DFT results

- rhombohedral Ho5S4 (space group R-3m): anisotropic Eliashberg theory in r2SCAN superconducting temperature by anisotropic Eliashberg theory in r2SCAN 1.9 K